Mg8Zn2S8TeSe (Cm) | MACE-MPA-0 (machine-learned potential) | conventional cell volume 957.4 Å³ | number of atoms in the cell 40 | volume per atom 23.93 Å³
CsFeAs (P4/nmm) | r2SCAN+rVV10 | unit cell volume (6 atoms) 159.4 Å³ | volume per atom 26.57 Å³
monoclinic Mg3Hf2Nb2S8 (Cm) | r²SCAN | volume of the unit cell 529.2 Å³ | number of atoms in the cell 30 | volume per atom 17.64 Å³
orthorhombic NbFeBe (Imma) | r²SCAN | conventional cell volume 148.9 Å³ | number of atoms in the cell 12
SnSi3 (C2/m) | GFN1-xTB (tight binding) | unit cell volume 385.0 Å³ | number of formula units Z 4 | volume per atom 24.06 Å³
Pb7Bi4Se13 (C2/m) | BLYP (remark: it relaxed far from the starting structure) | unit-cell volume 1611 Å³ | number of atoms in the cell 48
LuBi2O4Br (P4/mmm) | r2SCAN+rVV10 | unit cell volume 134.2 Å³ | number of atoms in the cell 8
CsKH2Cl4 (I422) | LDA | unit cell volume 389.0 Å³ | number of formula units Z 2
SrCu9Au4 (I4/mcm) | r²SCAN | cell volume V 863.0 Å³ | number of atoms in the cell 56 | volume per atom 15.41 Å³
orthorhombic LiScMn2O4 (Pmmm) | GGA-PBE | unit cell volume (8 atoms) 84.13 Å³
tetragonal Ti2ZnGa (P4/mmm) | r2SCAN+rVV10 | volume of the conventional unit cell 60.62 Å³ | number of atoms in the cell 4
monoclinic TlCo(SO4)2 (C2/m) | r²SCAN | conventional cell volume (24 atoms) 339.6 Å³
trigonal Hf2SnS2Se4 (P3m1) | rev-vdW-DF2 | unit cell volume (9 atoms) 219.8 Å³ | volume per atom 24.43 Å³
monoclinic CsAg2AuS2 (C2/c) | r²SCAN | cell volume V 736.9 Å³ | number of formula units Z 4 | volume per atom 30.70 Å³
trigonal trisilver phosphate (Ag3PO4) (P-3m1) | PET-OMAD-S (machine-learned potential) | unit cell volume 216.2 Å³ | number of formula units Z 2
trigonal ScGaO2 (P-3m1) | r²SCAN | unit cell volume (8 atoms) 119.9 Å³
6H-ZnS (P63mc) | GGA-PBE | unit cell volume (12 atoms) 241.6 Å³ | volume per atom 20.13 Å³
YCr2GeSi (I4mm) | r²SCAN (remark: not the ground state; doubtful) | unit-cell volume 178.2 Å³ | number of formula units Z 2
BaPtO3 (Pnma) | HSE | unit-cell volume 309.6 Å³ | number of formula units Z 4
orthorhombic Ti3CBi (Cmcm) | r2SCAN+rVV10 | unit-cell volume (Z = 4) 319.6 Å³
Ge4S7Te (R3m) | PET-MAD-S 1.6 (machine-learned potential) | conventional cell volume (hexagonal axes) 743.1 Å³ | number of formula units Z 3
orthorhombic magnesium ditelluride (MgTe2) (Pnnm) | r²SCAN | cell volume (Z = 2) 182.8 Å³
trigonal NiPt2Al6 (P-3m1) | GGA-PBEsol | conventional cell volume (9 atoms) 147.2 Å³
tetragonal RuRh2Al3 (P4/mmm) | PET-OMAD-S (machine-learned potential) | cell volume V 78.59 Å³ | number of atoms in the cell 6